LiFeO<sub>2</sub> (lithium iron dioxide) (space group Pnma, no. 62) by r2SCAN+U => total magnetic moment 0.00 μB/formula unit
Sc3Mn3SiAs2 (space group P-62m) by DFT-r2SCAN => total magnetic moment 8.30 μB/formula unit
Al3V8(BO3)11 (space group R32) by DFT-r2SCAN (remark: the magnetic order is undecided) => total magnetic moment 16.00 μB/formula unit
CuInSe2 (space group P-4m2) by DFT-r2SCAN => total magnetic moment 0.00 μB/formula unit
Sc<sub>4</sub>PtCo<sub>2</sub>Ga (space group R-3m, no. 166) by DFT-HSE06 (remark: another spin order may be lower) => total magnetic moment 2.06 μB/formula unit
K<sub>3</sub>TcO<sub>2</sub>(CN)<sub>4</sub> (space group P-1, no. 2) by r2SCAN+rVV10 => total magnetic moment 0.00 μB/formula unit
CrAs<sub>2</sub> (chromium diarsenide) (space group Pnnm, no. 58) by DFT-HSE06 (remark: not the ground state; doubtful: the cell isn't fully relaxed) => total magnetic moment 3.07 μB/formula unit
LiErSe<sub>2</sub> (space group R-3m, no. 166) by DFT-PBE (remark: other calculations of this phase find no net moment) => total magnetic moment 2.89 μB/formula unit
CoRhSi (space group Pnma) by DFT-r2SCAN => total magnetic moment 1.39 μB/formula unit
SiAsSe (space group P2/m, no. 10) by r2SCAN+rVV10 => total magnetic moment 0.00 μB/formula unit
GaNbMoO<sub>7</sub> (space group P3m1, no. 156) by r2SCAN+rVV10 => total magnetic moment 0.00 μB/formula unit
Zr<sub>2</sub>RhB<sub>5</sub> (space group R-3m, no. 166) by DFT-r2SCAN => total magnetic moment 0.00 μB/formula unit